{"formula": "Cr3VZr4Ge4", "sg": "C2/m", "xc": "SevenNet-0 (machine-learned potential)", "bulk modulus B [GPa]": 155}
{"formula": "AlGa3N2P2", "sg": "Amm2", "xc": "PET-OMAD-S (machine-learned potential)", "bulk modulus B [GPa]": 116}
{"formula": "FePtMn2Co2Ni2", "sg": "Amm2", "case": "1 + 1 superlattice", "xc": "SevenNet-0 (machine-learned potential)", "bulk modulus B [GPa]": 114}
{"formula": "FeSbO4", "sg": "Cmmm", "xc": "r2SCAN+U", "bulk modulus B [GPa]": 203}
{"formula": "Co2Ga", "sg": "I4/mmm", "xc": "r²SCAN", "bulk modulus B [GPa]": 161}
{"formula": "LiAg3Se2", "sg": "Pn-3m", "xc": "r2SCAN+rVV10", "bulk modulus B [GPa]": 61}
{"formula": "TaBO4", "sg": "I41/amd", "xc": "r²SCAN", "bulk modulus B [GPa]": 299}
{"formula": "Co2La3Ge4", "sg": "C2/m", "xc": "r²SCAN", "bulk modulus B [GPa]": 74}
{"formula": "La4IrIn", "sg": "F-43m", "xc": "r²SCAN", "bulk modulus B [GPa]": 53}
{"formula": "AgCu7", "sg": "P4/mmm", "xc": "r²SCAN", "bulk modulus B [GPa]": 152}
{"formula": "In2Au9Sr3", "sg": "Immm", "xc": "r²SCAN", "bulk modulus B [GPa]": 78}
{"formula": "K7NbS6O24", "sg": "R-3", "xc": "r²SCAN", "bulk modulus B [GPa]": 27}
{"formula": "GaMnV", "sg": "I4mm", "xc": "r²SCAN", "bulk modulus B [GPa]": 104}
{"formula": "ZnSO4·7H2O", "sg": "P212121", "xc": "revTPSS", "bulk modulus B [GPa]": 24}
{"formula": "Pb4Te3Se", "sg": "P2/c", "xc": "r2SCAN+rVV10", "bulk modulus B [GPa]": 47}
{"formula": "Cu4TiTe4", "sg": "I-42m", "xc": "r²SCAN", "bulk modulus B [GPa]": 57}
{"formula": "Zr3O", "sg": "R32", "xc": "LDA", "bulk modulus B [GPa]": 152}
{"formula": "La3PO3", "sg": "C2/m", "xc": "r²SCAN", "bulk modulus B [GPa]": 88}
{"formula": "Y2InN", "sg": "P63/mmc", "xc": "r²SCAN", "bulk modulus B [GPa]": 90}
{"formula": "LaNi5Zn7", "sg": "Imm2", "xc": "r²SCAN", "bulk modulus B [GPa]": 124}
{"formula": "wolframite-type scandium niobate", "xc": "r²SCAN", "bulk modulus B [GPa]": 180}
{"formula": "AuZrB", "sg": "Cmcm", "xc": "r²SCAN", "bulk modulus B [GPa]": 189}
{"formula": "La4Ge2Bi", "sg": "I-42d", "xc": "r²SCAN", "bulk modulus B [GPa]": 48}
{"formula": "O2RhF6", "sg": "P-1", "xc": "r2SCAN+rVV10", "bulk modulus B [GPa]": 16}
{"formula": "RbTe2O6", "sg": "C2/m", "xc": "r²SCAN", "bulk modulus B [GPa]": 87}
{"formula": "C11H12AgBrN2", "sg": "P-1", "xc": "r2SCAN+rVV10", "bulk modulus B [GPa]": 14}
{"formula": "Mo5Ta3", "sg": "Im-3m", "xc": "LDA", "bulk modulus B [GPa]": 266}
{"formula": "MgIrAl", "sg": "P-62m", "xc": "r²SCAN", "bulk modulus B [GPa]": 131}
{"formula": "Ca2BaF6", "sg": "C2/m", "xc": "r²SCAN", "bulk modulus B [GPa]": 40}
{"formula": "Mg4LaCd", "sg": "P4/mmm", "xc": "PBEsol", "bulk modulus B [GPa]": 40}
{"formula": "MgMnCr4O8", "sg": "F-43m", "xc": "r2SCAN+U", "bulk modulus B [GPa]": 187}
{"formula": "Lu2WO6", "sg": "P2/c", "xc": "r2SCAN+rVV10", "bulk modulus B [GPa]": 185}